Computed values

orthorhombic Pd<sub>4</sub>AgZn<sub>3</sub> (Pmmm) by DFT (r2SCAN) => E above hull 29 meV/atom, cohesive energy 3.43 eV per atom, Fermi-level density of states 0.23 per eV per atom, bare Sommerfeld coefficient 4.32 mJ/(mol K²), volumetric mass density 10.44 g/cm^3
MgHfZr2N4 (P2/m) by DFT (r2SCAN) => E above hull 35 meV/atom, cohesive energy 6.61 eV per atom, Fermi-level density of states 0.22 per eV per atom, bare Sommerfeld coefficient 4.16 mJ/(mol K²), volumetric mass density 7.91 g/cm^3, ΔE<sub>f</sub> with SOC -1.783 eV per atom
Ce4PuN5 (I4/mmm) by DFT (r2SCAN) => E above hull 16 meV/atom, cohesive energy 5.97 eV per atom, Fermi-level density of states 0.83 per eV per atom, bare Sommerfeld coefficient 19.7 mJ/(mol K²), volumetric mass density 9.03 g/cm^3, ΔE<sub>f</sub> with SOC -1.670 eV per atom
monoclinic Ta<sub>2</sub>Pd<sub>4</sub>Pt (C2/m) by DFT (r2SCAN) => E above hull 45 meV/atom, cohesive energy 5.94 eV per atom, Fermi-level density of states 0.49 per eV per atom, bare Sommerfeld coefficient 8.05 mJ/(mol K²), volumetric mass density 15.05 g/cm^3, ΔE<sub>f</sub> with SOC -0.511 eV per atom
tetragonal Zr<sub>5</sub>IrCu<sub>4</sub> (P4/mmm) by DFT (r2SCAN) => E above hull 80 meV/atom, cohesive energy 5.39 eV per atom, Fermi-level density of states 0.62 per eV per atom, bare Sommerfeld coefficient 14.6 mJ/(mol K²), volumetric mass density 8.59 g/cm^3, ΔE<sub>f</sub> with SOC -0.273 eV per atom
CoZn (P4/nmm) by DFT (r2SCAN) => E above hull 59 meV/atom, cohesive energy 3.10 eV per atom, Fermi-level density of states 0.60 per eV per atom, bare Sommerfeld coefficient 2.84 mJ/(mol K²), volumetric mass density 8.44 g/cm^3
hexagonal VMnSi (P-62m) by DFT (r2SCAN) => E above hull 41 meV/atom, cohesive energy 4.63 eV per atom, Fermi-level density of states 0.65 per eV per atom, bare Sommerfeld coefficient 4.62 mJ/(mol K²), volumetric mass density 5.82 g/cm^3
tetragonal NiCu<sub>2</sub>Zn<sub>3</sub> (P4/mmm) by DFT (r2SCAN) => E above hull 7 meV/atom, cohesive energy 2.96 eV per atom, Fermi-level density of states 0.33 per eV per atom, bare Sommerfeld coefficient 4.68 mJ/(mol K²), volumetric mass density 8.69 g/cm^3
Sc2Ru5InSi2 (P4/mbm) by DFT (r2SCAN) => E above hull 5 meV/atom, cohesive energy 5.76 eV per atom, Fermi-level density of states 0.63 per eV per atom, bare Sommerfeld coefficient 14.9 mJ/(mol K²), volumetric mass density 8.20 g/cm^3
monoclinic UHf<sub>2</sub>Se<sub>6</sub> (C2/m) by r2SCAN+rVV10 => E above hull 49 meV/atom, cohesive energy 5.44 eV per atom, Fermi-level density of states 0.28 per eV per atom, bare Sommerfeld coefficient 5.85 mJ/(mol K²), volumetric mass density 7.19 g/cm^3, ΔE<sub>f</sub> with SOC -1.490 eV per atom
orthorhombic Ba<sub>2</sub>AgZn (Amm2) by DFT (r2SCAN) => E above hull 20 meV/atom, cohesive energy 2.31 eV per atom, Fermi-level density of states 0.82 per eV per atom, bare Sommerfeld coefficient 7.76 mJ/(mol K²), volumetric mass density 5.16 g/cm^3
hexagonal Y<sub>3</sub>RuAl<sub>3</sub>Si<sub>2</sub> (P-62m) by DFT (r2SCAN) => E above hull 0.0 meV/atom, cohesive energy 5.12 eV per atom, Fermi-level density of states 0.31 per eV per atom, bare Sommerfeld coefficient 6.48 mJ/(mol K²), volumetric mass density 4.80 g/cm^3